Calculated properties

* CsSnCl3 (cesium tin chloride) (R3m): r2SCAN+rVV10 total spin moment 0.00 μB/formula unit
* Ti3Mo2Si3C (P63/mcm): r2SCAN total spin moment 0.00 μB/formula unit
* Cs2AuI (R-3m): PBE total spin moment 0.00 μB/formula unit
* BaCaFeN2 (barium calcium iron nitride) (C2/m): r2SCAN total spin moment 0.00 μB/formula unit
* Sr5Ru3 intermetallic (P-3): r2SCAN (remark: the magnetic order is undecided) total spin moment 0.57 μB/formula unit
* K3TbCl6 (R3): r2SCAN (remark: 4f moments left out) total spin moment 0.00 μB/formula unit
* filled skutterudite CeFe4P12 (Im-3): vdW-DF3-opt2 total spin moment 0.00 μB/formula unit
* Co3Ni5 intermetallic (P2/m): PBEsol+SOC total spin moment 8.15 μB/formula unit
* AlV4SiO8 (F-43m): r2SCAN total spin moment 0.00 μB/formula unit
* Zr6C5N (C2/m): r2SCAN total spin moment 0.00 μB/formula unit
* La47MgNi15N (lanthanum magnesium nickel nitride) (Cm): PBEsol total spin moment 0.00 μB/formula unit
* LaCoNi4 intermetallic (P-6m2): r2SCAN total spin moment 3.05 μB/formula unit